DFT results

compound; symmetry; case; method; remark; result; observed
yttrium molybdate; Pba2; interstitial Y (Y_i); r2SCAN with HSE06 band edges; further charges may be stable; "unpaired electron number in the q = +3 state 0.00; unpaired electron number in the q = +2 state 1"; -
K1 Sb2 Te2 Th1 Y2; R-3m; -; r2SCAN+rVV10; -; V/N 33 A^3/atom; -
Al1 Cu2 O7 Sr2 Y1; Ima2; -; r2SCAN; -; "Cu a-axis RMS displacement at 298 K 0.096 Å; Cu rms displacement from equilibrium along b, ⟨u_b²⟩^(1/2), at 298 K 0.059 Å; root mean square atomic displacement (Cu, ∥ c, 298 K) 0.058 Å; Al a-axis RMS displacement at 298 K 0.068 Å; Al rms displacement from equilibrium along b, ⟨u_b²⟩^(1/2), at 298 K 0.072 Å; root mean square atomic displacement (Al, ∥ c, 298 K) 0.071 Å"; -
Y4NiGe8; Pmm2; -; r2SCAN; -; "elastic stiffness C11 181 GPa; elastic stiffness C12 41.1 GPa; elastic stiffness C13 55.1 GPa; elastic stiffness C22 151 GPa; elastic stiffness C23 63.9 GPa; elastic stiffness C33 109 GPa"; -
C14H19BO4; P21; -; r2SCAN+rVV10; -; "shortest C–H distance 1.08 Å; shortest C–O distance 1.22 Å; shortest B–O distance 1.36 Å; shortest C–C distance 1.39 Å"; -
Ca3 Pd2 Zn2; Pbcm; -; r2SCAN; -; "average Bader volume of Ca 15.4 Å³; average Bader volume of Pd 29.7 Å³; average Bader volume of Zn 26.1 Å³"; -
Ag1 Rh5 Se8; F-43m; -; HSE06; -; largest sphere-integrated Rh moment magnitude 1.15 μB; -
zirconium trisulphide; Cmcm; -; r2SCAN and r2SCAN+rVV10; -; "ε_inf 6.78; ionic dielectric constant ε_ion 3.10; n 2.60; optical birefringence 0.587; reflectance in the transparent region below the gap 0.198; αel 13.4 Å³ per formula unit"; -
Hf1 Mn5 Nb4; P4/mmm; -; r2SCAN; -; density of states at the Fermi energy 0.33 per eV per atom; -
Ge4 Pd3 Pt1; Pm; under +3.38% shear between [100] and [010]; PBEsol; -; "density of states within about 0.2 eV of the Fermi energy 0.259 states/eV per atom; strain energy 4.518 meV per atom; shear stress σs 2.688 GPa"; -
Au2 Mo1 Ti5; P-4m2; -; PBEsol; -; compression modulus 171 GPa; -
Br6 K2 Li1 Ti1; P21/c; -; r2SCAN+U+rVV10; -; "EFG Vzz (K) 0.56 ×10²¹ V/m²; K-site field-gradient asymmetry parameter 0.77; unsigned quadrupole coupling constant (QCC) of K 0.815 MHz; max. NQR freq. (K) 0.446 MHz; EFG Vzz (Li) -0.019 ×10²¹ V/m²; Li-site field-gradient asymmetry parameter 0.30"; -
Rh3NiGa2; Cmmm; -; SevenNet-l3i5 (machine-learned potential); -; ΔEf -0.5 eV atom⁻¹; -
Al1 F1 O3 Sr2; P4/nmm; temp. 600 K; r2SCAN; -; "phonon thermal conductivity (κph) 3.5 W m-1 K-1; phonon thermal conductivity of the isotopically pure crystal 3.5 W m-1 K-1; κL at 100 nm grain size 3.1 W m-1 K-1; thermal diffusivity of the lattice 1.2 mm²/s; volumetric heat capacity at constant volume 2.97 MJ/(m³ K); anharmonic phonon linewidth as a percentage of phonon frequency (weighted by heat capacity) 5.6"; -
IrSn/GaP(001) interface; -; -; r2SCAN; -; specific interfacial energy 0.74 J m⁻²; -
SnNi3; I4/mmm; -; optB88-vdW; doubtful: it includes the strain energy of another functional's geometry; ΔEf -0.1 eV atom⁻¹; SnNi3 (LT, P63/mmc): formation enthalpy -99.6 kJ/mol, or -0.258 eV/atom (298 K, nominal composition Ni0.74Sn0.26, tin solution calorimetry)
quaternary Heusler CrFeCoGa; -; -; r2SCAN + spin-orbit coupling; -; "orbital moment per Cr atom (M ∥ a) -0.017 μB; orbital moment per Fe atom (M ∥ a) 0.040 μB; orbital moment per Co atom (M ∥ a) 0.050 μB"; -
TlAcNb2O7; P4/mmm; -; HSE06; -; "calculated minimum direct band gap 3.33 eV; calculated band gap with SOC 2.98 eV; calculated direct gap Eg,dir with spin-orbit coupling included 3.17 eV"; -
Fm-3m Fe3Si(110) on Pnma GdGaO3(001); -; -; r2SCAN+rVV10; -; "shortest distance across the interface 2.03 Å; interface dipole Δ 1.01 eV"; -
Ca6Sn2NH; Fm-3m; at 600 K; r2SCAN; -; "third- to second-order force ratio F3/F2 in percent at classical thermal displacements 22; Γ_4ph as a percentage of Γ_total for heat-carrying phonons 22; off-diagonal contribution to lattice thermal conductivity in percent 13"; -
Cu2GaAlTe2Se2; C2; -; MACE-MPA-0+D3(BJ) (machine-learned potential); -; V/N 24 A^3/atom; -
Mg2 Sr1 Zn9; R-3m; -; r2SCAN; -; "elastic shear modulus 38.8 GPa; modulus of elasticity 98.2 GPa; Poisson's coefficient ν 0.27; ρ 5.89 g/cm³; bulk modulus under hydrostatic loading 70.1 GPa; universal anisotropy factor AU 0.49"; -
K2 Rb2 Sb2 Zn1; R-3m; -; r2SCAN+rVV10; -; "m*_DOS (electrons) 0.26 m_e; effective conduction band density of states (300 K) 3.3e+18 cm^-3; CB1–CB2 separation 1.44 eV; mh* 3.0 m_e; valence band DOS mass 8.9 m_e; effective valence band density of states (300 K) 6.7e+20 cm^-3"; -
Sr3YbRhO6; R-3c; -; r2SCAN; -; "EFG Vzz (O) 8.02 ×10²¹ V/m²; O-site field-gradient asymmetry parameter 0.11; unsigned quadrupole coupling constant (QCC) of O 4.96 MHz; max. NQR freq. (O) 1.48 MHz"; -